First-principles data

Within GGA-PBEsol, Sc₈AlInBi₂N₄ [Imm2] is found to have a unit cell volume of 536.9 Å³, a number of formula units Z of 2 and a volume per atom of 16.78 Å³.